Simulation summary

PBEsol gives monoclinic As1 Cd2 P2 Sb1 Sn2 (C2) a shear modulus (Hill average) of 24.07 GPa, a Young's modulus (Hill average) of 63.01 GPa, a highest zone-centre vibration of the computed cell of 307.4 cm⁻¹, an energy of mixing from Cd2Sn2As3Sb and Cd2Sn2P3Sb in the C2 structure of 5.363 meV/atom, a Poisson's ratio (Hill average) of 0.309 and a longitudinal speed of sound in a polycrystal of 4.024 km/s.

r2SCAN predicts that Ce2BiON (I-4m2) has a sizes of spin moments (with spin-orbit coupling, Ce) of 0.38 μB.

HSE06 gives the (110) surface of Ag2Ga2Te3Se (C2) (ending in Ag over Te, from the bulk band edges) a surface ionization energy of 5.43 eV.

r2SCAN predicts that tetragonal Ni1 Sn4 (P4/mmm) has a states at the Fermi level of 0.42 per eV per atom.

PET-OMat-S (machine-learned potential) predicts that rhombohedral As1 Li2 Ni3 (R-3m) has a shear modulus (Hill average) of 52.70 GPa, a Young's modulus (Hill average) of 135.6 GPa, an elastic constant C11 of 172.3 GPa, an elastic constant C12 of 57.01 GPa, an elastic constant C13 of 73.91 GPa and an elastic constant C33 of 203.7 GPa.

HSE12 predicts that In4BP4Sb (R3m) (at 3 GPa) has a calculated band gap of 0.00 eV.

r2SCAN predicts that orthorhombic Pd2 Rh1 Ti2 (Cmcm) has a field gradient Vzz (Pd) of -7.92 ×10²¹ V/m², a field gradient's asymmetry (Pd) of 0.00, a quadrupole coupling size (Pd) of 126 MHz and a highest NQR line (Pd) of 37.9 MHz.

HSE06 predicts that the Vac_Zr defect in tetragonal Ga1 Pt2 Sb1 Zr2 (I-42d) has a transition level above valence band (-1/-2) of 0.62 eV, a transition level below conduction band (-1/-2) of 0.78 eV, a transition level above valence band (-2/-3) of 0.74 eV, a transition level below conduction band (-2/-3) of 0.66 eV, a transition level above valence band (-3/-4) of 0.87 eV and a transition level below conduction band (-3/-4) of 0.53 eV.

r2SCAN gives tetragonal Al1 Cu5 Zn2 (I4/mmm) a nearest neighbours (Cu–Al) of 2.55 Å, a nearest neighbours (Cu–Cu) of 2.55 Å and a nearest neighbours (Cu–Zn) of 2.56 Å.

r2SCAN gives monoclinic Bi1 Sn1 Ti4 (C2/m) a field gradient Vzz (Sn) of -4.99 ×10²¹ V/m², a field gradient's asymmetry (Sn) of 0.29, a field gradient Vzz (Bi) of 7.66 ×10²¹ V/m², a field gradient's asymmetry (Bi) of 0.13, a quadrupole coupling size (Bi) of 78.2 MHz and a highest NQR line (Bi) of 13.0 MHz.

rev-vdW-DF2 gives monoclinic Pd1 Pt5 Te12 (C2/m) a density of states within about 0.4 eV of the Fermi level of 0.398 states/eV per atom.

revTPSS predicts that tetragonal C4 Nb4 Ta1 (I4/m) (remark: doubtful: it includes the strain energy of another functional's geometry) has a formation energy of -0.72 eV per atom.

r2SCAN+rVV10 gives tetragonal copper indium diselenide (101)/tetragonal silver indium sulfide (101) (remark: not checked against measurements) a valence offset (film less substrate) of 0.74 eV and a conduction offset (film less substrate) of -0.04 eV.

r2SCAN+rVV10 with HSE06 band edges gives the Vac_Se defect in orthorhombic Ba1 Cu1 Sc1 Se1 Te2 (Cmcm) (remark: further charges may be stable) a transition level above valence band (+2/0) of 0.51 eV and a transition level below conduction band (+2/0) of 0.51 eV.

r2SCAN gives monoclinic As4 Ni4 Ti1 Zr2 (Pm) a states at the Fermi level per eV per atom of its element (Zr 4d) of 0.31, a states at the Fermi level per eV per atom of its element (Ti 3d) of 0.58, a states at the Fermi level per eV per atom of its element (Ni 3d) of 0.21, a states at the Fermi level per eV per atom of its element (As 4s) of 0.006 and a states at the Fermi level per eV per atom of its element (As 4p) of 0.072.

r2SCAN gives orthorhombic Al1 Ga1 Hg1 Ni3 (Pmmm) ((1,1) superlattice) a formation energy of -0.30 eV per atom.

r2SCAN predicts that orthorhombic C2 La5 Sn2 (Pbam) has a states at Fermi level with spin-orbit coupling of 0.29 per eV per atom.

r2SCAN gives LiYSc4S8 (R3m) an electron mass (in the ab plane) of 0.71 m_e and an electron mass (along c) of 0.72 m_e.

r2SCAN+rVV10 predicts that monoclinic Cs2 Sn1 Te4 Zn1 (C2/c) (temperature: 300) has a lattice thermal conductivity in its best direction at 300 K by the Boltzmann equation in r2SCAN of 0.30 W/(m K), a mean lattice thermal conductivity with one isotope of each element at 300 K by the Boltzmann equation in r2SCAN of 0.26 W/(m K), a share of the heat-carrying phonons' scattering that is by four-phonon collisions at 300 K by the Boltzmann equation in r2SCAN of 21.9 %, a free path beyond which half of the heat is carried at 300 K by the Boltzmann equation in r2SCAN of 10.6 nm, a lattice thermal conductivity along a at 300 K by the Boltzmann equation in r2SCAN of 0.29 W/(m K) and a lattice thermal conductivity along b at 300 K by the Boltzmann equation in r2SCAN of 0.28 W/(m K).

r2SCAN with HSE06 band edges predicts that the P_Si defect in wollastonite (CaSiO3) (P-1) (most favourable growth environment for this defect, position 2i, (x, y, z) = (0.23, 0.11, 0.31)) has a formation energy with Fermi level at valence band top (charge +1) of -3.15 eV and a formation energy with Fermi level at valence band top (charge -1) of 7.12 eV.

rev-vdW-DF2 predicts that the Sb_Te defect (site 1 of 3) in a sheet of Pt4 S2 Se3 Te3 (on 1 of 6 sublattice sites) has a substitution energy of -0.01 eV.

r2SCAN predicts that orthorhombic K1 O6 Os1 Sb1 (Imma) has a magnetisation of 0.18 T and a spin polarisation at Fermi level of 100 %.

r2SCAN predicts that monoclinic Ag1 S3 Y1 Yb1 (C2/m) has a plasma frequency of 0.82 eV, a rms Fermi velocity of 1.28 ×10⁵ m/s, a resistivity times mean free path of 216 ×10⁻¹⁶ Ω m², a lowest plasma frequency of 0.53 eV, a highest plasma frequency of 0.94 eV and a resistivity times mean free path along best axis of 176 ×10⁻¹⁶ Ω m².

band alignment in G0W0 (on r2SCAN's bands) predicts that the (100) surface of MgCO3 (Pnma) (remark: about 0.6 eV less on a face of like energy) has a surface ionisation energy by G0W0 at the most stable face of 9.66 eV and a surface electron affinity by G0W0 at the most stable face of 0.86 eV.

optB88-vdW gives rhombohedral As2 Ge1 Te4 (R-3m) a volume of 29.6 Å³ per atom.

r2SCAN+rVV10 predicts that the (101) surface of SrSiAs2 (I-42d) (remark: may be polar) has a surface energy of 0.89 J/m².

r2SCAN+rVV10 with HSE06 band edges gives half-Heusler TmNiSb (110)/tetragonal BST50 (100) [perovskite (110)] (remark: 4f levels left out) a valence offset (film less substrate) of 3.11 eV and a conduction offset (film less substrate) of 0.19 eV.

r2SCAN gives Rh3Bi2S2 (C2/m) a states at the Fermi level per eV per atom of its element (Rh 4d) of 0.36, a states at the Fermi level per eV per atom of its element (Bi 6s) of 0.043, a states at the Fermi level per eV per atom of its element (Bi 6p) of 0.23 and a states at the Fermi level per eV per atom of its element (S 3p) of 0.16.

r2SCAN with HSE06 band edges gives the Co_Zr defect in orthorhombic Zr2WO4(PO4)2 (remark: further charges may be stable) a zero phonon line (hole capture at charge -2) of 3.35 eV, a relaxation energy (hole capture at charge -2) of 0.82 eV, a mean phonon energy (hole capture at charge -2) of 99 meV, a lower bound on the Huang Rhys factor (hole capture at charge -2) of 8.3, a classical barrier to nonradiative capture (hole capture at charge -2) of 1.94 eV and an emission peak if radiative (hole capture at charge -2) of 2.53 eV.

PBEsol predicts that hexagonal Ge1 Ir1 Ru1 (P-62m) has a lowest optical phonon at the zone centre (negative if imaginary) of -80.26 cm⁻¹.

r2SCAN gives triclinic Ca3 Mg5 O24 Si8 (P1) a shear modulus of 69.0 GPa, a Young's modulus of 171 GPa, a Poisson ratio of 0.24, a density of 3.24 g/cm³, a hydrostatic bulk modulus of 102 GPa and a universal anisotropy index of 0.66.

r2SCAN predicts that cubic Ba6 Ce1 O8 (Fm-3m) has an electrons per atom (filled shells, O 2p) of 5.2 and a band centre from the valence band top (filled shells, O 2p) of -0.99 eV.